First-principles data

Zn7S6Te (Imm2)
functional: r²SCAN
unit-cell volume (Z = 2): 579.6 Å³

Li3Ga (Fm-3m)
functional: PBEsol
remark: doubtful
cell volume (16 atoms): 248.3 Å³